Simulation summary

| Compound | Space group | Case | Theory | Remark | Result |
|---|---|---|---|---|---|
| CaPd4Ga6 | P-6m2 | Pt substituting for Pd (9-fold site), 1 in 12 | DFT-r2SCAN | - | cell length a 7.351 angstrom; c 3.997 angstrom; average bond length at the dopant site (9 nearest neighbors) 2.619 angstrom; atomic volume change ΔΩ/Ω0 0.069 % |
| Sc2CoIn | Fm-3m, No. 225 | - | DFT-r2SCAN | - | formation energy from the elements -0.38 eV/atom |
| Tb3FeGaS7 | P63, No. 173 | - | r2SCAN and HSE06 | signs depend on the cell's orientation | piezoelectric matrix element d14 (strain-charge form) -0.2 pC/N; piezoelectric matrix element d15 (strain-charge form) 4.0 pC/N; piezoelectric matrix element d31 (strain-charge form) 4.3 pC/N; piezoelectric matrix element d33 (strain-charge form) -13.5 pC/N |
| BiMg2VO6 | Cmcm, No. 63 | - | DFT-r2SCAN | - | energy separation between the two highest valence bands 0.03 eV |
| MgEr/BAs(001) Schottky contact | - | - | r2SCAN with HSE06 band edges | this method failed its lab check; 4f levels left out | n-type SBH 1.17 eV; p-type SBH 0.59 eV |
| FrRb2NbTe4 | I-42m, No. 121 | - | DFT-HSE06 | - | theoretical smallest direct gap 1.863 eV; hole conductivity effective mass (directional harmonic mean) 0.917 m₀ |
| Ag7SbSe6 | R3, No. 146 | 121Sb Mössbauer effect | DFT-r2SCAN | - | isomer shift at Sb nuclei (InSb standard) -1.85 mm/s; Sb quadrupole coupling constant 0.39 mm/s; main component Vzz of the EFG tensor at Sb -0.90 ×10²¹ V/m²; Sb quadrupolar asymmetry parameter ηQ 0.00 |
| Fe6Co6NiPd | Amm2 | - | BEEF-vdW | doubtful: it includes the strain energy of another functional's geometry | formation energy from the elements 0.03 eV/atom |
| WMoSe4 | P-6m2, No. 187 | Se-site vacancy, 2i site at (2/3, 1/3, 0.37) | DD-RSH-CAM | - | (0/1-) defect level above the top of the valence band 0.77 eV; (0/1-) defect level below the bottom of the conduction band 0.64 eV |
| RbVO(SO4)2 | P212121 | - | DFT-r2SCAN | - | mh* along a 9.8 m₀; c-axis hole mass mh,c 26 m₀; mh* (∥ b) 41 m₀ |
| MnGaPaO5 | C2/c | - | r2SCAN+U | - | total magnetic moment per atom 0.00 μB/atom |
| Ba2Sb2S5 | Ima2, No. 46 | - | r2SCAN+rVV10 | - | theoretical Eg^dir 1.18 eV; bandgap calculated with spin–orbit coupling (SOC) 0.98 eV |